CsCeIn₂Cl₆ (R3); r2SCAN+U; electron density-of-states effective mass: 38 m0; N_c at 300 K: 5.9e+21 cm⁻³; energy of the next same-spin conduction band above the lowest conduction band: 0.00 eV; separation between the spin-up and spin-down conduction band minima: 0.82 eV; density of states effective mass of holes: 19 m0; valence band effective density of states N_v at 300 K: 2.1e+21 cm⁻³
Ca8In2SiN4 (Ibam); r2SCAN meta-GGA; electron density-of-states effective mass: 1.4 m0; N_c at 300 K: 4e+19 cm⁻³; energy separation to the next conduction band: 0.04 eV; hole effective mass: 0.33 m0; density of states effective mass of holes: 0.43 m0; valence band effective density of states N_v at 300 K: 7e+18 cm⁻³
C₁₂H₁₆CdN₂O₁₀ (P1̄); r2SCAN+rVV10; electron density-of-states effective mass: 7.0 m0; N_c at 300 K: 4.6e+20 cm⁻³; energy separation to the next conduction band: 0.39 eV; hole effective mass: 5.6 m0; density of states effective mass of holes: 8.6 m0; valence band effective density of states N_v at 300 K: 6.3e+20 cm⁻³
C₆H₁₅BaO₁₃P₃ (P1̄); r2SCAN+rVV10; electron density-of-states effective mass: 7.0 m0; N_c at 300 K: 4.6e+20 cm⁻³; energy separation to the next conduction band: 0.11 eV; hole effective mass: 3.0 m0; density of states effective mass of holes: 6.3 m0; valence band effective density of states N_v at 300 K: 3.9e+20 cm⁻³
Tl₂Ag₂SnTe₄ (Fmm2); r2SCAN+rVV10; electron density-of-states effective mass: 0.36 m0; N_c at 300 K: 5.4e+18 cm⁻³; energy separation to the next conduction band: 1.16 eV; hole effective mass: 0.42 m0; density of states effective mass of holes: 0.81 m0; valence band effective density of states N_v at 300 K: 1.8e+19 cm⁻³
PuHfO₃ (Pnma); r2SCAN meta-GGA; electron density-of-states effective mass: 2.6 m0; N_c at 300 K: 1.1e+20 cm⁻³; energy of the next same-spin conduction band above the lowest conduction band: 0.00 eV; hole effective mass: 13 m0; density of states effective mass of holes: 12 m0; valence band effective density of states N_v at 300 K: 1.1e+21 cm⁻³
Sr₂Fe₂(PO₄)₃F₂ (P1̄); r2SCAN+U; electron density-of-states effective mass: 5.4 m0; N_c at 300 K: 3.2e+20 cm⁻³; energy of the next same-spin conduction band above the lowest conduction band: 0.00 eV; hole effective mass: 11 m0; density of states effective mass of holes: 8.0 m0; valence band effective density of states N_v at 300 K: 5.7e+20 cm⁻³
CsCuZnF₆ (P312); r2SCAN meta-GGA; electron density-of-states effective mass: 26 m0; N_c at 300 K: 3.3e+21 cm⁻³; energy of the next same-spin conduction band above the lowest conduction band: 0.03 eV; hole effective mass: 47 m0; density of states effective mass of holes: 24 m0; valence band effective density of states N_v at 300 K: 3e+21 cm⁻³
Ba₂La₃Cr₃Ti₂O₁₅ (Cmmm); r2SCAN+U; electron density-of-states effective mass: 5.7 m0; N_c at 300 K: 3.4e+20 cm⁻³; energy of the next same-spin conduction band above the lowest conduction band: 0.00 eV; hole effective mass: 6.2 m0; density of states effective mass of holes: 10 m0; valence band effective density of states N_v at 300 K: 8.3e+20 cm⁻³
BaCuBS₃ (C2/m); r2SCAN meta-GGA; electron density-of-states effective mass: 1.6 m0; N_c at 300 K: 5.2e+19 cm⁻³; energy separation to the next conduction band: 1.01 eV; hole effective mass: 0.88 m0; density of states effective mass of holes: 2.0 m0; valence band effective density of states N_v at 300 K: 6.9e+19 cm⁻³
AsIO₅ (Cc); r2SCAN meta-GGA; electron density-of-states effective mass: 2.0 m0; N_c at 300 K: 7e+19 cm⁻³; energy separation to the next conduction band: 0.75 eV; hole effective mass: 1.4 m0; density of states effective mass of holes: 1.9 m0; valence band effective density of states N_v at 300 K: 6.7e+19 cm⁻³
SrCuHgF₆ (C2); r2SCAN meta-GGA; electron density-of-states effective mass: 7.8 m0; N_c at 300 K: 5.5e+20 cm⁻³; energy of the next same-spin conduction band above the lowest conduction band: 0.00 eV; separation between the spin-up and spin-down conduction band minima: 0.40 eV; density of states effective mass of holes: 20 m0; valence band effective density of states N_v at 300 K: 2.2e+21 cm⁻³
Ni₃OF₅ (P2/m); r2SCAN+U; electron density-of-states effective mass: 5.5 m0; N_c at 300 K: 3.3e+20 cm⁻³; energy of the next same-spin conduction band above the lowest conduction band: 0.01 eV; separation between the spin-up and spin-down conduction band minima: 3.38 eV; hole effective mass: 3.5 m0; density of states effective mass of holes: 4.9 m0
LiBi3S5 (C2/m); r2SCAN meta-GGA; electron density-of-states effective mass: 0.79 m0; N_c at 300 K: 1.8e+19 cm⁻³; energy separation to the next conduction band: 0.06 eV; hole effective mass: 0.84 m0; density of states effective mass of holes: 1.6 m0; valence band effective density of states N_v at 300 K: 5.1e+19 cm⁻³
Cs3NaNp2S6 (C2/m); r2SCAN+rVV10; electron density-of-states effective mass: 12 m0; N_c at 300 K: 1e+21 cm⁻³; energy of the next same-spin conduction band above the lowest conduction band: 0.03 eV; hole effective mass: 10 m0; density of states effective mass of holes: 11 m0; valence band effective density of states N_v at 300 K: 9.2e+20 cm⁻³
ordered Sr₀.₅Ca₃.₅Mn₃TiO₁₂ (Amm2); r2SCAN+U; electron density-of-states effective mass: 0.98 m0; N_c at 300 K: 2.5e+19 cm⁻³; energy of the next same-spin conduction band above the lowest conduction band: 0.06 eV; hole effective mass: 1.8 m0; density of states effective mass of holes: 3.6 m0; valence band effective density of states N_v at 300 K: 1.7e+20 cm⁻³
CsWH2F8 (P-1); r2SCAN+U; electron density-of-states effective mass: 10 m0; N_c at 300 K: 8e+20 cm⁻³; energy of the next same-spin conduction band above the lowest conduction band: 0.17 eV; separation between the spin-up and spin-down conduction band minima: 0.52 eV; hole effective mass: 9.2 m0; density of states effective mass of holes: 8.1 m0
RaSrTe₂ (R3̄m); r2SCAN+rVV10; electron density-of-states effective mass: 0.95 m0; N_c at 300 K: 2.3e+19 cm⁻³; energy separation to the next conduction band: 2.13 eV; hole effective mass: 0.75 m0; density of states effective mass of holes: 0.93 m0; valence band effective density of states N_v at 300 K: 2.2e+19 cm⁻³
C16H20Cl2CuN8O6 (P-1); r2SCAN+rVV10; electron density-of-states effective mass: 9.0 m0; N_c at 300 K: 6.7e+20 cm⁻³; energy of the next same-spin conduction band above the lowest conduction band: 0.54 eV; separation between the spin-up and spin-down conduction band minima: 0.56 eV; density of states effective mass of holes: 16 m0; valence band effective density of states N_v at 300 K: 1.6e+21 cm⁻³
SrMg14FeO16 (Pmmm); r2SCAN+U; electron density-of-states effective mass: 0.36 m0; N_c at 300 K: 5.4e+18 cm⁻³; energy of the next same-spin conduction band above the lowest conduction band: 0.73 eV; hole effective mass: 28 m0; density of states effective mass of holes: 12 m0; valence band effective density of states N_v at 300 K: 1e+21 cm⁻³
AgOCN (P21/m); r2SCAN+rVV10; electron density-of-states effective mass: 1.8 m0; N_c at 300 K: 6e+19 cm⁻³; energy separation to the next conduction band: 0.25 eV; hole effective mass: 1.6 m0; density of states effective mass of holes: 3.5 m0; valence band effective density of states N_v at 300 K: 1.7e+20 cm⁻³
Sr₃SnBr₈ (C222); r2SCAN+rVV10; electron density-of-states effective mass: 3.3 m0; N_c at 300 K: 1.5e+20 cm⁻³; energy separation to the next conduction band: 0.24 eV; hole effective mass: 2.2 m0; density of states effective mass of holes: 4.1 m0; valence band effective density of states N_v at 300 K: 2.1e+20 cm⁻³
MgCuAs (P4/nmm); r2SCAN meta-GGA; electron density-of-states effective mass: 0.92 m0; N_c at 300 K: 2.2e+19 cm⁻³; energy separation to the next conduction band: 0.00 eV; hole effective mass: 0.22 m0; density of states effective mass of holes: 0.89 m0; valence band effective density of states N_v at 300 K: 2.1e+19 cm⁻³
ordered Rb₂Se₀.₅S₀.₅ (P4/mmm); r2SCAN+rVV10; electron density-of-states effective mass: 0.34 m0; N_c at 300 K: 5e+18 cm⁻³; energy separation to the next conduction band: 0.93 eV; hole effective mass: 5.1 m0; density of states effective mass of holes: 13 m0; valence band effective density of states N_v at 300 K: 1.1e+21 cm⁻³
Sr₂LaGa₁₁O₂₀ (Cm); r2SCAN meta-GGA; electron density-of-states effective mass: 0.35 m0; N_c at 300 K: 5.1e+18 cm⁻³; energy separation to the next conduction band: 1.55 eV; hole effective mass: 5.3 m0; density of states effective mass of holes: 8.6 m0; valence band effective density of states N_v at 300 K: 6.3e+20 cm⁻³
AgH₂F₃ (C2/c); r2SCAN meta-GGA; electron density-of-states effective mass: 0.56 m0; N_c at 300 K: 1e+19 cm⁻³; energy separation to the next conduction band: 3.91 eV; hole effective mass: 8.4 m0; density of states effective mass of holes: 16 m0; valence band effective density of states N_v at 300 K: 1.5e+21 cm⁻³
Sr₃Pu₂HfAs₆ (C2/m); r2SCAN+rVV10; electron density-of-states effective mass: 12 m0; N_c at 300 K: 1.1e+21 cm⁻³; energy of the next same-spin conduction band above the lowest conduction band: 0.00 eV; hole effective mass: 1.5 m0; density of states effective mass of holes: 1.5 m0; valence band effective density of states N_v at 300 K: 4.8e+19 cm⁻³
K₂PdF₆ (P3̄m1); r2SCAN meta-GGA; electron density-of-states effective mass: 14 m0; N_c at 300 K: 1.3e+21 cm⁻³; energy separation to the next conduction band: 0.10 eV; hole effective mass: 6.8 m0; density of states effective mass of holes: 14 m0; valence band effective density of states N_v at 300 K: 1.3e+21 cm⁻³
spinel Zr₃N₄; r2SCAN meta-GGA; electron density-of-states effective mass: 0.60 m0; N_c at 300 K: 1.2e+19 cm⁻³; energy separation to the next conduction band: 0.00 eV; hole effective mass: 0.71 m0; density of states effective mass of holes: 2.7 m0; valence band effective density of states N_v at 300 K: 1.1e+20 cm⁻³
C₄H₂Ag₂O₄ (P2₁/c); r2SCAN+rVV10; electron density-of-states effective mass: 2.9 m0; N_c at 300 K: 1.2e+20 cm⁻³; energy separation to the next conduction band: 0.19 eV; hole effective mass: 3.4 m0; density of states effective mass of holes: 4.5 m0; valence band effective density of states N_v at 300 K: 2.4e+20 cm⁻³
Na₃LiTeO₅ (P1̄); r2SCAN meta-GGA; electron density-of-states effective mass: 0.50 m0; N_c at 300 K: 8.7e+18 cm⁻³; energy separation to the next conduction band: 1.53 eV; hole effective mass: 9.6 m0; density of states effective mass of holes: 16 m0; valence band effective density of states N_v at 300 K: 1.6e+21 cm⁻³
NaGdPdO₃ (C2/m); r2SCAN meta-GGA; electron density-of-states effective mass: 3.7 m0; N_c at 300 K: 1.8e+20 cm⁻³; energy of the next same-spin conduction band above the lowest conduction band: 0.14 eV; hole effective mass: 1.3 m0; density of states effective mass of holes: 6.2 m0; valence band effective density of states N_v at 300 K: 3.9e+20 cm⁻³